DFT results

Compound & Space group & Method & Result \\
\hline
NiB & Cmcm & GGA-PBEsol & unit-cell volume (8 atoms) 62.72 Å³; volume per atom 7.840 Å³ \\
hexagonal AlYN2 & P-6m2 & GGA-PBEsol & unit-cell volume (4 atoms) 55.20 Å³ \\
orthorhombic CdNa2Cl4 & Pbam & SevenNet-l3i5 (machine-learned potential) & unit-cell volume 345.0 Å³; number of atoms in the cell 14; volume per atom 24.64 Å³ \\
orthorhombic SnZnF4 & Pnna & r2SCAN meta-GGA & unit-cell volume (Z = 4) 331.4 Å³; volume per atom 13.81 Å³ \\
ZnAg3Zr4Bi4 & I4mm & PET-OMat-S (machine-learned potential) & unit-cell volume 570.5 Å³; number of formula units Z 2 \\
CaZrO3 & R3c & DFT-LDA & unit-cell volume (hexagonal axes) 380.4 Å³; number of atoms in the cell 30 \\
Zn5SeTe4 & R-3m & GGA-PBEsol & unit-cell volume (hexagonal axes) 652.5 Å³; number of formula units Z 3 \\
Pb2RuTaO6 & P4/mmm & MACE-MPA-0 (machine-learned potential) & unit-cell volume 134.5 Å³; number of atoms in the cell 10 \\
tetragonal VTaSi2P2 & P4mm & HISS & unit-cell volume (6 atoms) 82.62 Å³ \\
4Hc-tantalum diselenide & - & vdW-DF-cx & unit-cell volume 256.1 Å³; number of formula units Z 4; volume per atom 21.34 Å³ \\
monoclinic SnRbS4 & P2_1/c & r2SCAN+rVV10 & unit-cell volume (Z = 8) 1342 Å³; volume per atom 27.95 Å³ \\
tetragonal Ga2ZnPtBa & I-4m2 & AM05 & unit-cell volume 211.2 Å³; number of formula units Z 2 \\